1. WMoN (No. 160): r2SCAN meta-GGA room-temperature resistivity 34.8 μΩ·cm
2. Lu2Ni2Sn (Immm): r2SCAN meta-GGA room-temperature resistivity 27.9 μΩ·cm
3. ZrTiC (No. 160): GGA-PBEsol room-temperature resistivity 22.7 μΩ·cm
4. Cu (Fm-3m), +3% uniaxial strain along [111], other dimensions held: r2SCAN meta-GGA room-temperature resistivity 1.9 μΩ·cm; vs measured: unstrained Cu (Fm-3m): resistivity 1.69 μΩ cm (293 K, pure)